Simulation summary

Within PBEsol, RuIr [Pmma] is found to have a volume of the unit cell of 54.71 Å³ and a number of formula units Z of 2.
Within PBEsol, RuCo8Ni [P3m1] is found to have a unit cell volume (10 atoms) of 107.3 Å³.
Within r²SCAN, Nb3Ta2Mo4 [P-3m1] is found to have a cell volume of 151.1 Å³ and a number of atoms in the cell of 9.
Within r2SCAN+rVV10, C9H6FeO8 [P-1] is found to have a unit cell volume of 539.5 Å³ and a number of atoms in the cell of 48.
Within EAM (force field), Ti2TaMo3 [Cmmm] is found to have a unit cell volume of 197.5 Å³ and a number of formula units Z of 2.
Within r²SCAN, SrAg5Bi3 [P6mm] is found to have a unit cell volume of 228.4 Å³ and a number of formula units Z of 1.
Within r²SCAN, TiWN2 [P-6m2] is found to have a unit cell volume (Z = 1) of 45.40 Å³.
Within r2SCAN+rVV10, La3SbS3 [R3c] is found to have a unit cell volume (hexagonal axes) of 1087 Å³ and a number of formula units Z of 6.
Ru15PtB24 [P3m1] was studied in r²SCAN, where its cell volume V (40 atoms) equals 377.6 Å³.
Nb7Pt [P4/mmm] was studied in PBEsol, where its cell volume V (Z = 1) equals 137.3 Å³.
Within r²SCAN, FePd3H [Pm-3m] is found to have a unit cell volume (Z = 1) of 60.70 Å³.
Within r²SCAN, ZrNi3Be2 [P-62m] is found to have a unit cell volume of 209.9 Å³, a number of atoms in the cell of 18 and a volume per atom of 11.66 Å³.
Mg4TiSiO8 [F-43m] was studied in MACE-MPA-0 (machine-learned potential), where its volume of the conventional unit cell equals 577.8 Å³, its number of atoms in the cell equals 56 and its volume per atom equals 10.32 Å³.
Li3Lu2ScSe6 [P-31m] was studied in PBEsol, where its conventional cell volume equals 251.1 Å³, its number of formula units Z equals 1 and its volume per atom equals 20.92 Å³.
ordered Mg0.8Zn0.2S [I-4m2] was studied in PBEsol, where its cell volume V equals 436.8 Å³ and its number of atoms in the cell equals 20.
BaPbGe [P2/m] was studied in r2SCAN+rVV10, where its cell volume equals 195.5 Å³ and its number of formula units Z equals 2.